{"compound": "Hf2Ni on ZnO(000-1)", "method": "r²SCAN", "interface energy [J/m²]": -5.19}
{"compound": "Pb2ZnO2Cl2", "space_group": "C2/m", "method": "r2SCAN+rVV10", "electron mass (at 4° from a) [m_e]": 0.32, "electron mass (along b) [m_e]": 0.47, "electron mass (at 4° from the normal to the ab plane) [m_e]": 0.97}
{"compound": "NiS2", "space_group": "P21/c", "system": "nanosheet, layer count 1", "method": "rVV10", "remark": "doubtful", "hole mass (harmonic mean over directions) [m_e]": 2.342}
{"compound": "C6H10", "space_group": "P-1", "method": "r2SCAN+rVV10", "electron effective mass [electron masses]": 3.40}
{"compound": "Ca2MgAu3Al4", "space_group": "P-4m2", "method": "r²SCAN", "states at the Fermi level [per eV per atom]": 0.48}
{"compound": "Na4BaAs2", "space_group": "R-3m", "method": "WC", "formation energy [eV per atom]": -0.6}
{"compound": "Y2Pd2In", "system": "slab model of the (100) surface, about 8 Å thick, with germanium in place of the outermost palladium", "method": "PBEsol+DMFT", "largest lasting moment of a d shell in the paramagnet [μB]": 0.000, "largest instantaneous moment of a d shell [μB]": 0.785, "mass enhancement of the quasiparticles": 1.002}
{"compound": "tetragonal AgTcO4 (001)/cubic HfO2 (110)", "method": "r2SCAN+rVV10", "work of separation [J/m²]": 0.806, "shortest distance across [Å]": 2.18, "interface dipole [eV]": 0.814}